compound, space group, case, theory, volume per atom [Å3/atom]
Mg8Ga2Sn, C2/m, -, r2SCAN meta-GGA, 21.3
YScIn2N4, P4mm, -2% biaxial strain in the (001) plane, HISS, 12.3